Simulation summary

B₄P₂AsSb [P4̄m2] / GGA-PBEsol / unit cell volume: 107.6 Å³ / number of formula units Z: 1
Pt₄PdCa₂Sb₃ [P4̄m2] / r2SCAN meta-GGA / unit cell volume: 214.2 Å³ / number of formula units Z: 1 / volume per atom: 21.42 Å³
Al₂GaSc₃N₆ [P3m1] / MACE-MPA-0 (machine-learned potential) / unit cell volume: 152.2 Å³ / number of formula units Z: 1
Zn₂Ti₃Si [P4/mmm] / vdW-DF3-opt2 / unit cell volume: 88.41 Å³ / number of formula units Z: 1
W₂MoInSe₃ [P2₁/m] / GGA-PBEsol / unit cell volume (Z = 2): 301.8 Å³
Pt₂Pd₅Mo [Pbam] / r2SCAN meta-GGA / unit cell volume (Z = 2): 239.2 Å³ / volume per atom: 14.95 Å³
MgZn4S5 [I-4] / PET-MAD-S 1.6 (machine-learned potential) / unit cell volume (20 atoms): 403.2 Å³
wolframite-type WNiO₄ / r2SCAN meta-GGA / unit cell volume: 127.2 Å³ / number of atoms in the cell: 12
AuCuCs₂O₂ [P4₂/mnm] / r2SCAN+U / unit cell volume: 615.8 Å³ / number of formula units Z: 4 / volume per atom: 25.66 Å³
Au₂AgLa [Fm3̄m] / r2SCAN meta-GGA / unit cell volume (16 atoms): 361.8 Å³
PdCo₆ [C2/m] / MEAM (force field) / unit cell volume: 164.6 Å³ / number of atoms in the cell: 14 / volume per atom: 11.76 Å³
2H-SiGe / DFT-LDA / unit cell volume: 84.28 Å³ / number of formula units Z: 2
Zr₄CsTe₂ [Cmcm] / rev-vdW-DF2 / unit cell volume (Z = 4): 982.5 Å³
AlIn₂AsSb₂ [I4̄m2] / r2SCAN meta-GGA / unit cell volume: 371.8 Å³ / number of atoms in the cell: 12 / volume per atom: 30.98 Å³
AlTl₈ [C2/m] / r2SCAN meta-GGA / unit cell volume (Z = 2): 520.5 Å³ / volume per atom: 28.92 Å³
V3Ag [Cmmm] / DFT-LDA / unit cell volume: 108.0 Å³ / number of atoms in the cell: 8